When intermetallic Al3ZnIn2 in P4/mmm, #123 is calculated with r2SCAN meta-GGA, the unit cell volume (6 atoms) is 115.1 Å³.
We ran DFT (PBEsol) on intermetallic PtNi2Ga in I-4m2, #119 and found that its unit cell volume is 98.67 Å³ and its number of formula units Z is 2.
When intermetallic Mn2HgSn in Pmmm, #47 is calculated with PET-OMat-S (machine-learned potential) (remark: not the ground state), the unit cell volume (Z = 1) is 72.18 Å³.
When intermetallic IrCo6Ti5 in Cmmm, #65 is calculated with SevenNet-l3i5 (machine-learned potential), the unit cell volume is 313.4 Å³ and the number of formula units Z is 2.